Within r²SCAN+rVV10, YbMn<sub>2</sub>Sb<sub>2</sub> (space group #164) is found to have a total solar absorptance of an opaque surface of 62 %, a daylight transmittance of a 10 nm film of 34 %, a spectral width of the indefinite-permittivity range of 0.00 eV and a ⟨ε<sub>2</sub>^inter⟩ (800–2500 nm) of 7.3.
Sr2ZnReO6 (space group I4/m) was studied in r²SCAN, where its total solar absorptance of an opaque surface equals 83 %, its daylight transmittance of a 10 nm film equals 92 % and its ⟨ε<sub>2</sub>^inter⟩ (800–2500 nm) equals 0.88.